* ScZr4N (C2/c): r2SCAN distance to the convex hull 64 meV per atom, cohesive energy (E_coh) 5.93 eV atom⁻¹, DOS at E_F 0.96 per eV per atom, unenhanced Sommerfeld coefficient γ 13.56 mJ/(mol K²), ρ_calc 5.77 g/cm³
* Pt4SiB (C2/m): r2SCAN distance to the convex hull 24 meV per atom, cohesive energy (E_coh) 6.10 eV atom⁻¹, DOS at E_F 0.13 per eV per atom, unenhanced Sommerfeld coefficient γ 1.80 mJ/(mol K²), ρ_calc 15.98 g/cm³, formation energy E_f calculated with spin–orbit coupling (SOC) -0.472 eV atom⁻¹
* Hf2GeAs (P4/mmm): r2SCAN distance to the convex hull 23 meV per atom, cohesive energy (E_coh) 5.77 eV atom⁻¹, DOS at E_F 0.35 per eV per atom, unenhanced Sommerfeld coefficient γ 3.32 mJ/(mol K²), ρ_calc 10.6 g/cm³, formation energy E_f calculated with spin–orbit coupling (SOC) -0.904 eV atom⁻¹
* CaAgSn2 (Cmcm): r2SCAN distance to the convex hull 65 meV per atom, cohesive energy (E_coh) 3.23 eV atom⁻¹, DOS at E_F 0.30 per eV per atom, unenhanced Sommerfeld coefficient γ 2.80 mJ/(mol K²), ρ_calc 6.04 g/cm³, formation energy E_f calculated with spin–orbit coupling (SOC) -0.360 eV atom⁻¹
* Sc3Pd4In (R-3m): r2SCAN distance to the convex hull 2 meV per atom, cohesive energy (E_coh) 4.75 eV atom⁻¹, DOS at E_F 0.50 per eV per atom, unenhanced Sommerfeld coefficient γ 9.36 mJ/(mol K²), ρ_calc 7.94 g/cm³
* PdPt3In (Pnma): r2SCAN distance to the convex hull 20 meV per atom, cohesive energy (E_coh) 5.07 eV atom⁻¹, DOS at E_F 0.86 per eV per atom, unenhanced Sommerfeld coefficient γ 10.10 mJ/(mol K²), ρ_calc 16.81 g/cm³, formation energy E_f calculated with spin–orbit coupling (SOC) -0.335 eV atom⁻¹
* Sc4Rh3Ge (Pmmm): r2SCAN distance to the convex hull 83 meV per atom, cohesive energy (E_coh) 5.50 eV atom⁻¹, DOS at E_F 0.39 per eV per atom, unenhanced Sommerfeld coefficient γ 7.36 mJ/(mol K²), ρ_calc 6.82 g/cm³
* Ti3Zn2Al2 (Cmmm): r2SCAN distance to the convex hull 13 meV per atom, cohesive energy (E_coh) 3.82 eV atom⁻¹, DOS at E_F 0.52 per eV per atom, unenhanced Sommerfeld coefficient γ 8.61 mJ/(mol K²), ρ_calc 5.01 g/cm³
* Sr4AuSb2 (R-3m): r²SCAN+rVV10 distance to the convex hull 78 meV per atom, cohesive energy (E_coh) 3.50 eV atom⁻¹, DOS at E_F 0.40 per eV per atom, unenhanced Sommerfeld coefficient γ 6.58 mJ/(mol K²), ρ_calc 5.49 g/cm³, formation energy E_f calculated with spin–orbit coupling (SOC) -1.039 eV atom⁻¹
* V5Pt4Ga (P4/mmm): r2SCAN distance to the convex hull 39 meV per atom, cohesive energy (E_coh) 5.48 eV atom⁻¹, DOS at E_F 0.59 per eV per atom, unenhanced Sommerfeld coefficient γ 14.0 mJ/(mol K²), ρ_calc 12.88 g/cm³, formation energy E_f calculated with spin–orbit coupling (SOC) -0.583 eV atom⁻¹
* Fe7Co (C2/m): r2SCAN distance to the convex hull 5 meV per atom, cohesive energy (E_coh) 4.74 eV atom⁻¹, DOS at E_F 0.63 per eV per atom, unenhanced Sommerfeld coefficient γ 11.92 mJ/(mol K²), ρ_calc 8.05 g/cm³
* La6MgAg (I4/mmm): r2SCAN distance to the convex hull 18 meV per atom, cohesive energy (E_coh) 3.61 eV atom⁻¹, DOS at E_F 0.93 per eV per atom, unenhanced Sommerfeld coefficient γ 17.52 mJ/(mol K²), ρ_calc 5.86 g/cm³
* Fe13Ir3 (P4/mmm): r2SCAN distance to the convex hull 0.0 meV per atom, cohesive energy (E_coh) 5.26 eV atom⁻¹, DOS at E_F 0.42 per eV per atom, unenhanced Sommerfeld coefficient γ 15.7 mJ/(mol K²), ρ_calc 10.85 g/cm³, formation energy E_f calculated with spin–orbit coupling (SOC) -0.134 eV atom⁻¹
* barium bismuthate (BaBiO3) (R-3): r2SCAN distance to the convex hull 138 meV per atom, cohesive energy (E_coh) 4.42 eV atom⁻¹, DOS at E_F 0.05 per eV per atom, unenhanced Sommerfeld coefficient γ 0.55 mJ/(mol K²), ρ_calc 7.14 g/cm³, formation energy E_f calculated with spin–orbit coupling (SOC) -1.760 eV atom⁻¹; vs observed: BaBiO3 (orthorhombic): density = 7.88 g/cm³
* Au5ZnSb (P4/mmm): r2SCAN distance to the convex hull 79 meV per atom, cohesive energy (E_coh) 3.04 eV atom⁻¹, DOS at E_F 0.36 per eV per atom, unenhanced Sommerfeld coefficient γ 5.95 mJ/(mol K²), ρ_calc 14.44 g/cm³, formation energy E_f calculated with spin–orbit coupling (SOC) -0.020 eV atom⁻¹
* indium bismuthide (InBi) (P4/nmm): r²SCAN+rVV10 distance to the convex hull 12 meV per atom, cohesive energy (E_coh) 2.62 eV atom⁻¹, DOS at E_F 0.23 per eV per atom, unenhanced Sommerfeld coefficient γ 1.10 mJ/(mol K²), ρ_calc 8.82 g/cm³, formation energy E_f calculated with spin–orbit coupling (SOC) -0.027 eV atom⁻¹